DFT results

According to a calculation of effective masses (r²SCAN on HSE06's structure, without spin-orbit coupling), Ba4Hf3PoO12 in I4/m, no. 87 has a r²SCAN mean hole effective mass mh* of 0.68 mₑ, a m*_DOS,e of 1.42 mₑ, a m*e along the lightest axis of 0.38 mₑ, a vertical energy gap from the conduction band edge to the next band up of 0.50 eV, a valence-band DOS effective mass of 2.00 mₑ and a minimum eigenvalue of the hole effective-mass tensor of 0.47 mₑ.
According to r²SCAN+rVV10, Ac2BiSbO2 in P-4m2, no. 115 has an E_form of -2.42 eV per atom.
According to DFT-r2SCAN, LiBO2 in Pna2_1, no. 33 has a bulk elastic modulus of 41 GPa.
At the vdW-DF-cx level, BiSbO4 in Cmmm, no. 65 shows a harmonic average of the effective mass of holes over crystal directions of 0.701 mₑ.
According to DFT-PBEsol, Pb2GaSbO6 in P4/mmm, no. 123 ((100)-plane biaxial strain: +1%) has a strain energy per atom of 2.335 meV per atom and a mean biaxial stress (tension positive) of 2.929 GPa.
According to DFT-r2SCAN, InCrS3 in R3c, no. 161 (remark: the magnetic order is undecided) has a net spin moment of 0.60 μB/atom.
According to DFT-PBEsol, Cd4SeTe3 in P-4m2, no. 115 (remark: without LO-TO splitting) has a highest optical phonon frequency at Γ of 171 cm⁻¹.
According to DFT-HSE06, rock-salt MgS has a calculated bandgap of 3.80 eV.